Q: What does r²SCAN+rVV10 give for Sr3RhBi (space group C2/m, #12)?
A: The calculated energy gap is 0.00 eV.